Computed values

GGA-PBE run on hcp tantalum (space group P63/mmc) finished: cell volume V = 37.47 Å³, number of atoms in the cell = 2